Computed values

The (0001) face of Tl2S (space group P63/mmc) was studied in r²SCAN+rVV10, where its surface ionization potential (IP) equals 4.51 eV. The (10-14) surface of MgNi3S4 (space group R-3m) was studied in r2SCAN, where its surface ionization potential (IP) equals 5.22 eV. The (10-10) face of NaSrBi (space group P-62m) (slab thickness = 14.4 Å) was studied in WC, where its surface ionization potential (IP) equals 2.44 eV. The (001) face of AuInTe2 (space group I-42m) (slab thickness = 20.7 Å) was studied in LDA (remark: doubtful: the cell may not be fully relaxed), where its surface ionization potential (IP) equals 5.81 eV. Within HSE06, the (100) face of spinel CdSc2Se4 (top layer half a layer of Cd, then 2 Se, from the bulk band edges) is found to have a surface ionization potential (IP) of 6.11 eV. Within r2SCAN, the (011) face of Y2SiO4S (space group Pbcm) (top layer O, then S, from the bulk band edges) is found to have a surface ionization potential (IP) of 4.86 eV. A sheet of Sn4GeS5Se5 (space group Cm) (1 layer) was studied in vdW-DF3-opt1 (remark: doubtful), where its surface ionization potential (IP) equals 6.40 eV. Within r2SCAN, the (331) face of pyrochlore Nd2Pt2O7 (top layer 2 O, then NdPt (out of NdPt3) and 2 O, from the bulk band edges) (remark: 4f levels left out) is found to have a surface ionization potential (IP) of 5.21 eV.